compound, system, functional, activation barrier for interstitial hydrogen migration in three dimensions [eV]
monoclinic Gd2MoO6, "ion: H, by: interstitial, directions: 3", "r2SCAN+U (on a learned potential's structures, which DFT didn't relax again where its forces were small, with any size correction from that potential's own relaxations)", 1.02